Calculated properties

Calculations on rhombohedral Al₅B₂P₇ (R3m, no. 160) with r2SCAN meta-GGA yield a unit cell volume (hexagonal axes) of 756.7 Å³ and a number of atoms in the cell of 42.
With r2SCAN meta-GGA, we obtain for orthorhombic GdNi (Cmcm, no. 63) a conventional cell volume (8 atoms) of 162.9 Å³ and a volume per atom of 20.36 Å³.